{"formula": "Bi1 Ge1 S2 Sc1 Te2", "sg": "Imm2, no. 44", "case": "superlattice, 3/3 stacking", "xc": "GGA-PBEsol", "E_form [eV per atom]": -0.6}
{"formula": "Cu3 Sb1 Se4", "sg": "P-43m, no. 215", "experiment": "Cu3 Sb1 Se4 (I-42m): formation enthalpy -178.6 kJ/mol (298 K, EMF)", "xc": "r²SCAN", "E_form [eV per atom]": -0.2}
{"formula": "Ti8C5", "sg": "R-3m", "xc": "r²SCAN", "E_form [eV per atom]": -0.8}
{"formula": "Al2 Sn1 Te1", "sg": "I-42d, no. 122", "xc": "r²SCAN+D3(BJ)", "E_form [eV per atom]": -0.1}
{"formula": "Hf1 Mo4", "sg": "C2/m, no. 12", "xc": "r²SCAN", "E_form [eV per atom]": 0.0}
{"formula": "Li2 Pd2 Zn1", "sg": "I4/mmm, no. 139", "xc": "r²SCAN", "E_form [eV per atom]": -0.5}
{"formula": "Be3SiAs2Se2", "sg": "P-4m2", "xc": "r²SCAN", "E_form [eV per atom]": -0.6}
{"formula": "Hg1 Mg2", "sg": "Pnma, no. 62", "experiment": "Hg1 Mg2 (phase not stated): formation enthalpy -79.9 kJ/mol, or -0.276 eV/atom (298 K, Knudsen effusion mass spectrometry)", "xc": "r²SCAN", "E_form [eV per atom]": -0.2}
{"formula": "As2 Ca1 Pd5", "sg": "Immm, no. 71", "xc": "r²SCAN", "E_form [eV per atom]": -0.6}
{"formula": "ordered Cs0.25Rb0.75Au", "sg": "R-3m, no. 166", "xc": "r²SCAN", "E_form [eV per atom]": -0.3}
{"formula": "Ge2 N2 Ti3", "sg": "P6_3/mmc, no. 194", "xc": "r²SCAN", "E_form [eV per atom]": -1.2}
{"formula": "B3 Ba4 N6 Na1", "sg": "Im-3m, no. 229", "xc": "r²SCAN", "E_form [eV per atom]": -1.2}
{"formula": "Cu1 F1 Se1 Sr1", "sg": "P4/nmm, no. 129", "xc": "r²SCAN+D3(BJ)", "E_form [eV per atom]": -2.3}
{"formula": "CsCl-type ScCu", "xc": "GGA-PBE", "E_form [eV per atom]": -0.3}
{"formula": "Co1 Ir1 Nb2 Ni8", "sg": "P-4m2, no. 115", "case": "superlattice, 1/1 stacking", "xc": "MS-B86bl", "remark": "doubtful: it includes the strain energy of another functional's geometry", "E_form [eV per atom]": -0.2}
{"formula": "Al3 As7 B2 Ga2", "sg": "R3m, no. 160", "xc": "PET-MAD-S 1.6 (machine-learned potential)", "E_form [eV per atom]": -0.2}